DFT results

Pd₆CdMg₃Si₂ in R3m by PBEsol (remark: doubtful: the cell and its end members may not have kept one structure) -> energy of mixing from Mg2Pd3Si and Cd2Pd3Si in the R-3m structure -6.461 meV/atom